Calculations on a (11-2)-oriented Ni2Pt surface in C2/m, #12 (terminated by Ni2Pt over Ni2Pt) with r2SCAN yield a m_loc of the uppermost Pt sites of 0.34 μB and a m_loc of the uppermost Ni sites of 1.00 μB.